Computed values

r2SCAN+rVV10 run on triclinic ordered Na0.5Li0.5InCl2 (P1) finished: distance to the next valence band = 0.55 eV
r2SCAN+rVV10 run on Rb2SnBr2F4 (I4/mmm) finished: distance to the next valence band = 0.00 eV